Simulation summary

| formula | method | remark | result |
|---|---|---|---|
| orthorhombic Sr₃As₄ (110) covered by orthorhombic antimony trisulfide (100) | r²SCAN+rVV10 with HSE06 band edges | - | valence band lineup (Sb₂S₃ measured from Sr₃As₄) -0.841 eV; conduction band lineup (Sb₂S₃ measured from Sr₃As₄) -0.187 eV |
| P-3m1 Ba5Ta4O15(0001) on P63/mmc MoS2(0001) | r²SCAN+rVV10 with HSE06 band edges | - | valence band lineup (Ba₅Ta₄O₁₅ measured from MoS₂) 0.19 eV; conduction band lineup (Ba₅Ta₄O₁₅ measured from MoS₂) 3.09 eV |
| cubic titanium cobalt antimonide (110) covered by monoclinic Gd₃BiO₃ (100) | r²SCAN+rVV10 with HSE06 band edges | 4f levels left out | valence band lineup (Gd₃BiO₃ measured from TiCoSb) 0.96 eV; conduction band lineup (Gd₃BiO₃ measured from TiCoSb) 0.19 eV |
| tetragonal copper aluminum diselenide (101) covered by tetragonal copper indium diselenide (101) | HSE06 | not checked against measurements | valence band lineup (CuInSe₂ measured from CuAlSe₂) 0.25 eV; conduction band lineup (CuInSe₂ measured from CuAlSe₂) -1.32 eV |